According to r2SCAN+rVV10, C11H11N9O3 in P-1 has a n(N 2p) per atom summed over filled states of 3.5 and a band center ε_2p − E_VBM of occupied N states of -4.74 eV.